TASK run on C20H14S2 (space group P21/c), at 4 GPa finished: electron effective mass = 1.67 m0
DFT-r2SCAN run on La8Sn5Te (space group I-4) finished: magnetic moment = 0.13 Bohr magnetons per atom
DFT-HSE06 run on CaSi(BO3)2 (space group R-3), B vacancy finished: charge-state transition level (-2/-1) referenced to the VBM = 3.65 eV, charge-state transition level (-2/-1) under the CBM = 4.20 eV, charge-state transition level (-3/-2) referenced to the VBM = 3.98 eV, charge-state transition level (-3/-2) under the CBM = 3.87 eV
DFT-r2SCAN run on Y₂PtZn₂ (space group C2/m, monoclinic) finished: Y 4d partial density of states at the Fermi level per eV per Y atom = 1.06, Pt 5d partial density of states at the Fermi level per eV per Pt atom = 0.13, Zn 3d partial density of states at the Fermi level per eV per Zn atom = 0.011
DFT-HSE06 run on BaCF (space group C2/m, monoclinic), [100]–[010] shear strain: +3% finished: electron effective mass = 0.86 m0
r2SCAN+rVV10 run on tetragonal ZnGa₂Se₄(100) deposited on cubic ZnSe(100) finished: work of separation per unit area = 1.58 J/m², closest atomic contact across the interface = 2.36 angstrom, interface dipole = -0.579 eV
DFT-r2SCAN run on BaGaAl (space group C2) finished: reflectivity for light of wavelength 450 nm = 52 %, reflectivity for light of wavelength 550 nm = 49 %, reflectivity for light of wavelength 633 nm = 47 %, reflectivity for light of wavelength 650 nm = 47 %
DFT-r2SCAN run on Y2AuZn (space group P4/mmm) finished: free-carrier plasma energy without interband screening = 3.89 eV, minimum Drude plasma frequency over polarization directions = 3.01 eV, lowest plasmon frequency = 12.31 eV, Q_LSP (−ε′/ε″) at 633 nm = 0.27, solar-weighted absorptance of an optically thick sample = 43 %, luminous transmittance T_lum for a 10 nm thin film = 37 %
DFT-r2SCAN run on Sc₂CrAuC (space group P4/mmm, tetragonal) finished: magnitude of the spin contribution to the chromium magnetic moment in the presence of SOC = 2.21 μB, magnitude of the spin contribution to the carbon magnetic moment in the presence of SOC = 0.17 μB, total spin moment (SOC included) = 2.40 μB per formula unit
DFT-r2SCAN run on Ca₆RuGa₂ (space group P6̄2m, hexagonal) finished: closest Ca–Ru contact distance = 2.89 angstrom, closest Ca–Ga contact distance = 3.24 angstrom
r2SCAN+rVV10 run on CaSn₂Te₃ (space group Immm, orthorhombic) finished: dω/dP of the highest-frequency phonon = 8.7 cm-1/GPa, −∂ln ν/∂ln V for the topmost phonon mode = 2.22, minimum mode Grüneisen parameter for frequencies at or above 50 cm-1 = -0.2, bulk modulus = 45 GPa
DFT-r2SCAN run on Ta₃RhIr₂ (space group P4/mmm, tetragonal) finished: wavelength of the reflectance dip = 730 nm, minimum reflectance of the dip = 40 %
DFT-r2SCAN run on Sr₂TlSi₂ (space group Cmmm, orthorhombic) finished: free-carrier plasma energy without interband screening = 4.40 eV, minimum Drude plasma frequency over polarization directions = 3.63 eV, lowest plasmon frequency = 11.43 eV, Q_LSP (−ε′/ε″) at 633 nm = 0.03, solar-weighted absorptance of an optically thick sample = 50 %, luminous transmittance T_lum for a 10 nm thin film = 41 %
r2SCAN+rVV10 run on BaAl₂Se₄ (space group Cccm, orthorhombic), temperature: 600 K finished: median group velocity of heat-carrying phonons along the direction of highest thermal conductivity = 1.5 km s⁻¹, median heat-carrier lifetime in the most thermally conductive direction = 4.2 ps
PET-OMAD-S (machine-learned potential) run on NbSiP (space group P4/nmm, tetragonal), [001]–[110] shear strain: +3% finished: wavenumber of the lowest-lying optical phonon at the Brillouin zone centre (negative if imaginary) = 139.5 cm⁻¹
DFT-r2SCAN run on Sr3Al2 (space group Cmmm) finished: magnetic moment = 0.09 Bohr magnetons per atom
DFT-r2SCAN run on Zr₃Co₂Al₅ (space group P4/mbm, tetragonal) finished: antiferromagnetic-to-paramagnetic transition temperature = 24 K, molecular-field ordering temperature = 30 K, θ_CW = 8.1 K, magnon bandwidth W = 118 meV
DFT-HSE06 run on KHgF6 (space group P-1) finished: calculated direct gap E_g^dir = 2.17 eV, calculated band gap with SOC = 2.13 eV
DFT-PBEsol run on Li₂ZnSnS₃Se (space group P1, triclinic) finished: polycrystalline transverse sound velocity = 2.208 km s⁻¹, Debye temperature from elastic wave velocities = 263.5 K
DFT-HSE06 run on Ta₂VCu (space group P4₂/mmc, tetragonal) (remark: doubtful) finished: heat of formation = 0.13 eV per atom
DFT-r2SCAN run on LaSc₂Zr (space group R3m, rhombohedral) finished: (ρλ)_max (worst transport axis) = 33.1 ×10⁻¹⁶ Ω m², current spin polarization = 6 %
HSE06 + SOC run on BaTaSbO6 (space group P-31c), electrons finished: maximum PF/τ at 300 K = 9.8 ×10¹⁰ W/(m K² s), maximum PF/τ at 600 K = 19 ×10¹⁰ W/(m K² s), maximum PF/τ at 900 K = 27 ×10¹⁰ W/(m K² s)
r2SCAN+D3 run on half-Heusler TiPtSn finished: heat of formation = -0.93 eV per atom
r2SCAN+rVV10 run on C₁₄H₉ClN₂O₂S (space group P1̄, triclinic) finished: hull distance = 365 meV/atom, cohesive energy (E_coh) = 5.16 eV per atom, density = 1.67 g/cm³